Simulation summary

vdW-DF-cx run on MgO (Fm-3m) finished: cell volume V (8 atoms) = 77.38 Å³
HSE06 run on BeLiAgGeS4 (I-4) finished: unit cell volume (16 atoms) = 304.0 Å³, volume per atom = 19.00 Å³
r2SCAN+D3(BJ) run on Hf2Ti2S5Se3 (Pm) finished: unit cell volume = 260.9 Å³, number of formula units Z = 1
r2SCAN run on LaY2Rh2 (Cmcm) finished: cell volume V = 509.4 Å³, number of atoms in the cell = 20
r2SCAN run on ScZn11Al (Imm2) finished: unit cell volume = 386.1 Å³, number of formula units Z = 2
PBEsol run on KLiCd3O4 (Cm) finished: cell volume (Z = 2) = 270.6 Å³
PBEsol run on K2CdSbH (P21/m) finished: unit-cell volume = 281.1 Å³, number of formula units Z = 2
r2SCAN-L run on IrNi (I41/amd) finished: unit cell volume (8 atoms) = 101.2 Å³, volume per atom = 12.65 Å³
PBEsol+D3(BJ) run on BaHg3 (Pm-3m) finished: unit-cell volume (Z = 1) = 110.6 Å³
PBE run on WGeSi (Pm) finished: unit cell volume (12 atoms) = 174.7 Å³
LDA run on TiCuAl4 (P4/mmm) finished: unit cell volume = 103.4 Å³, number of formula units Z = 1, volume per atom = 17.23 Å³
r2SCAN run on NbCoNiPt (Pmmm) finished: unit cell volume (4 atoms) = 53.16 Å³
PBE run on InAl3P2Sb2 (R3m) finished: unit cell volume (hexagonal axes, 24 atoms) = 640.6 Å³
r2SCAN+U run on NiAcF6 (C2/m) finished: conventional cell volume = 201.4 Å³, number of atoms in the cell = 16, volume per atom = 12.59 Å³
PBEsol run on Ag2CdGeS4 (I-42m) finished: unit-cell volume (Z = 2) = 356.6 Å³
r2SCAN run on lithium zinc phosphide (F-43m) finished: conventional cell volume (Z = 4) = 185.9 Å³